{"compound": "orthorhombic Ti2BrCl3", "space_group": "Pmn21", "method": "r2SCAN+U+rVV10", "magnetization M [Bohr magnetons per atom]": 0.00}
{"compound": "pyroxene ZnCaGe2O6", "method": "r²SCAN", "magnetization M [Bohr magnetons per atom]": 0.00}
{"compound": "orthorhombic PdNbGe", "space_group": "Pnma", "method": "r²SCAN", "magnetization M [Bohr magnetons per atom]": 0.00}
{"compound": "cubic Co8Fe4Mn3Ge", "space_group": "Pm-3m", "method": "r²SCAN", "magnetization M [Bohr magnetons per atom]": 2.06}